Crystal  Space group  System  Theory  Result
strontium bismuth indium chloride SrBiInCl₆  P-31c, trigonal  -  r2SCAN+rVV10  volume 32.9 Å^3/atom
KPt2S3  R-3m  F on S's site, in the growth that favours it most  r2SCAN with HSE06 band edges  energy of formation for net charge +1 with the electron chemical potential at the VBM 1.51 eV; energy of formation for net charge 0 with the electron chemical potential at the VBM 2.52 eV; energy of formation for net charge -1 with the electron chemical potential at the VBM 4.16 eV